monoclinic CsGaC$_{9}$Te$_{2}$ (space group #14) by r²SCAN+rVV10 => net magnetic moment 0.00 μB/formula unit
trigonal Ta$_{3}$Zr$_{2}$CrN$_{6}$ (space group #156) by GGA-PBEsol (remark: another spin order may be lower) => net magnetic moment 2.35 μB/formula unit
cubic SrFeO$_{3}$ by HSE06 hybrid DFT (remark: the magnetic order is undecided) => net magnetic moment 4.0 μB/formula unit
Ag2HgSnTe4 (silver mercury tin telluride) (space group I-42m) by r²SCAN+rVV10 => net magnetic moment 0.00 μB/formula unit
cubic FeRuRhGe (space group #216) by r2SCAN meta-GGA => net magnetic moment 4.6 μB/formula unit
WZ InAs by HSE06+D3 => net magnetic moment 0.00 μB/formula unit
tetragonal Ag$_{2}$Co$_{3}$ (space group #139) by GGA-PBEsol (remark: another spin order may be lower) => net magnetic moment 4.96 μB/formula unit
orthorhombic Mn$_{3}$B$_{4}$ (space group #71) by r²SCAN0 (remark: in its own antiferromagnetic order) => net magnetic moment 0.00 μB/formula unit
TaV2MoSe6 (space group R3) by GGA-PBE (remark: another spin order may be lower) => net magnetic moment 3.13 μB/formula unit
Cr2MnIr9 (space group P-1) by r2SCAN meta-GGA => net magnetic moment 0.00 μB/formula unit
orthorhombic PbReO$_{4}$Cl (space group #31) by r²SCAN+rVV10 => net magnetic moment 0.00 μB/formula unit
K2Se2 (space group P-62m) by r2SCAN meta-GGA => net magnetic moment 0.00 μB/formula unit
Rb3FeCl5 (space group Cmcm) by r²SCAN+rVV10 (remark: the magnetic order is undecided) => net magnetic moment 4.00 μB/formula unit
MnRh2Si (space group I4/mmm) by GGA-PBEsol (remark: another spin order may be lower) => net magnetic moment 4.32 μB/formula unit
orthorhombic Th$_{5}$AsSe$_{4}$ (space group #71) by r²SCAN+rVV10 => net magnetic moment 0.00 μB/formula unit
hexagonal MgVHg$_{6}$ (space group #187) by GGA-PBE (remark: another spin order may be lower) => net magnetic moment 3.16 μB/formula unit
monoclinic Nd$_{2}$CoMnO$_{6}$ (space group #11) by r²SCAN+U (remark: 4f moments left out) => net magnetic moment 6.0 μB/formula unit
MgIr5B4 (space group Immm) by r2SCAN meta-GGA => net magnetic moment 0.00 μB/formula unit
LiCo6Bi4 (space group P-6m2) by rSCAN (remark: another spin order may be lower) => net magnetic moment 8.44 μB/formula unit
monoclinic Na$_{3}$InO$_{3}$ (space group #14) by r2SCAN meta-GGA => net magnetic moment 0.00 μB/formula unit
Na2VFeO4 (space group C2) by r2SCAN meta-GGA (remark: another spin order may be lower) => net magnetic moment 6.92 μB/formula unit
triclinic Al(OH)F$_{2}$·H$_{2}$O (space group #2) by r²SCAN+rVV10 => net magnetic moment 0.00 μB/formula unit
Cu2Si2S3O3 (space group Pmm2) by PBEsol+D3(BJ) => net magnetic moment 0.00 μB/formula unit
LiMgIr2 (space group Imm2) by r2SCAN meta-GGA => net magnetic moment 0.00 μB/formula unit